Simulation summary

Formula; Symmetry; Method; Remark; Magnetic moment [μB/formula unit]
NiSbO4; Cmmm; r2SCAN; -; 1.00
BaMg2LaMn; P4/mmm, No. 123; LDA; another spin order may be lower; 1.04
Cr2FeNi3; P4/mmm; HSE06; another spin order may be lower; 6.75
Ti2Ta2O9; I41/amd; r2SCAN; -; 0.00
Ti4BBi; P21/m, No. 11; r2SCAN; -; 0.00
BaCdO2; P3221, No. 154; r2SCAN; -; 0.00
MgIn4ON4; Pmc21; r²SCAN+rVV10; -; 0.00
Fe5Pt3; P4/mmm, No. 123; LDA; -; 14.44